Calculated properties

When MgBr6 [P-1] is calculated with r²SCAN, the r2SCAN gap without the coupling is 1.66 eV. When Sr2Sb2Se5 [Ima2] is calculated with r²SCAN, the r2SCAN gap without the coupling is 0.49 eV. We ran r²SCAN on C8H10Br2N6Zn [P-1] and found that its r2SCAN gap without the coupling is 2.98 eV. When RbMg4As2P [P4/mmm] is calculated with r²SCAN, the r2SCAN gap without the coupling is 1.61 eV. We ran r²SCAN on Rb3AsBr6 [P21/c] and found that its r2SCAN gap without the coupling is 3.34 eV.